FeLaGe3 (space group I4mm)
functional: HSE06
remark: doubtful: it includes the strain energy of another functional's geometry
formation energy per atom: -0.27 eV per atom

Pt2Cr (space group Immm)
functional: SevenNet-0 (machine-learned potential)
remark: not the ground state; doubtful: it relaxed to a cell whose proportions differ from the given one's by over 8%
formation energy per atom: -0.26 eV per atom

Ir2Y3Si4 (space group C2/m)
functional: r²SCAN
formation energy per atom: -1.01 eV per atom

BiSr3O5 (space group P21/c)
functional: r²SCAN
formation energy per atom: -2.44 eV per atom

BiNbTi6 (space group Amm2)
functional: r2SCAN+SOC
formation energy per atom: -0.04 eV per atom

SrLuO4 (space group Cm)
functional: r²SCAN
formation energy per atom: -2.48 eV per atom

PbLi2MgS4 (space group I-42m)
functional: PBEsol
formation energy per atom: -0.90 eV per atom

In2Sn2Te5 (space group P-3m1)
functional: LDA
remark: doubtful: it includes the strain energy of another functional's geometry
formation energy per atom: -0.23 eV per atom

pyrite FeS2
functional: r2SCAN+D3
formation energy per atom: -0.57 eV per atom
observed: formation enthalpy -0.6146 eV/atom (298 K)

PtZrSe2Te2 (space group P-3m1)
functional: optB88-vdW
remark: doubtful: it includes the strain energy of another functional's geometry
formation energy per atom: -0.83 eV per atom

CaBi6O20P4 (space group P-1)
functional: r²SCAN
formation energy per atom: -2.10 eV per atom

ordered CuGa0.5Al0.5SSe (space group C2)
functional: HSE06
formation energy per atom: -0.78 eV per atom